Calculated properties

formula; space group; functional; result
Mg3Ag7Zn2; I4/mmm, tetragonal; r2SCAN; "nearest neighbours (Ag–Zn) 2.81 Å; nearest neighbours (Mg–Ag) 2.81 Å; nearest neighbours (Ag–Ag) 2.91 Å"
Hf3Co; Cmcm, orthorhombic; r2SCAN; sizes of spin moments (with spin-orbit coupling, Co) 0.86 μB